Computed values

r2SCAN+U predicts that monoclinic CaFeF5 (C2/c, #15) has a mean discharge potential against lithium with a lower cut-off of 1.5 V of 2.85 V, a lithium storage capacity with a lower cutoff voltage of 1.5 V of 421 mAh/g and a volume expansion on discharge to 1.5 V vs. Li metal of -2 %.